First-principles data

At the r2SCAN+rVV10 level, AlN(10-10) on a hexagonal Si3N4(11-20) substrate shows a work of separation of 1.93 J/m², a shortest distance across of 1.54 Å and an interface dipole of -2.75 eV.
At the r2SCAN+U level, Rb3CeAs2O8 [P-3m1] shows a field gradient Vzz (As) of -8.11 ×10²¹ V/m², a field gradient's asymmetry (As) of 0.00, a quadrupole coupling size (As) of 61.0 MHz and a highest NQR line (As) of 30.5 MHz.
At the r2SCAN level, AuNi5Se8 [F-43m] shows a formation energy of -0.29 eV per atom.
According to r2SCAN, IrRh3Y4 [P4/mmm] has a colour CIELAB (L*) of 74, a colour CIELAB (b*) of 18 and a colour CIELAB (C*) of 19.
At the AM05 level, ZnCaGe [P63/mmc] shows a lowest optical phonon at the zone centre (negative if imaginary) of 20.38 cm⁻¹.
At the r2SCAN+rVV10 with dielectric-dependent hybrid r2SCAN band edges level, AlAs(110) covered by GaP(110) (remark: this method missed its lab check) shows a conduction offset (film less substrate) of 0.15 eV.
At the r2SCAN shifted to the HSE06 gap level, Cs3GeF7 [P4/mbm] shows a refractive index at long wavelengths of 1.49, an electronic permittivity of 2.22, a refractive index at 589 nm of 1.50, a birefringence at long wavelengths of 0.002, a birefringence at 589 nm of 0.002 and a Abbe number of 90.
According to r2SCAN, BiY6As2P3 [C2/m] has an interband ε2 (0.5 eV) of 4.9, an interband ε2 (0.75 eV) of 2.7, an interband ε2 (1 eV) of 7.2, an interband ε2 (1.25 eV) of 11, an interband ε2 (1.5 eV) of 12 and an interband ε2 (2 eV) of 9.7.
At the Meep, on r2SCAN with the gap of HSE06 level, cubic boron antimonide shows a contrast of the mask's dense lines of 92.3 % and a mask's difference in best focus between two pitches of 6.5 nm.
At the r2SCAN level, Fe2ScGeC [Cmcm] shows a states at the Fermi level per eV per atom of its element (Sc 3d) of 0.31, a states at the Fermi level per eV per atom of its element (Fe 3d) of 0.46, a states at the Fermi level per eV per atom of its element (Ge 4s) of 0.011, a states at the Fermi level per eV per atom of its element (Ge 4p) of 0.16 and a states at the Fermi level per eV per atom of its element (C 2p) of 0.13.
At the r2SCAN level, Al7ZrTi8N16 [P-1] shows a density of 5.01 g/cm³, an energy above competing phases of 223 meV/atom, a cohesive energy of 6.11 eV/atom and a states at Fermi level of 0.33 per eV per atom.
At the BEEF-vdW level, KAlS3 [Cmc21] shows a formation energy of -0.82 eV per atom.
At the r2SCAN level, EuVO4 [I41/amd] shows a volume of 14.1 Å³ per atom.
According to r2SCAN with HSE06 band edges, aluminum on the magnesium site (AlMg) in B1 magnesium selenide has an emission width at 300 K (hole capture at charge 0) of 0.41 eV.
At the r2SCAN level, Ti3ZnLi2O8 [P213] (-0.8% biaxial strain in the (001) plane) (remark: without LO-TO splitting) shows a highest zone-center phonon frequency of 735 cm⁻¹.
According to r2SCAN, Zn9Y3Si2 [Immm] has a unscreened plasma energy of free electrons of 3.91 eV, a least unscreened plasma energy over polarisations of 3.36 eV, a lowest plasmon of 14.06 eV, a sunlight absorbed by an opaque piece of 39 %, a daylight through a 10 nm film of 19 % and a width of hyperbolic range of 0.00 eV.